{"compound": "SrLaPS", "space_group": "R3m", "method": "r2SCAN+rVV10", "calculated smallest direct band-gap energy Eg,dir [eV]": 1.35}
{"compound": "Sr2BiCmO6", "space_group": "P21/c", "method": "DFT-r2SCAN", "calculated smallest direct band-gap energy Eg,dir [eV]": 1.43}